Calculated properties

crystal; space group; functional; electronic specific heat coefficient [mJ/(mol K²)]
Sn6AuNi; R-3; PBEsol+DMFT; 8.776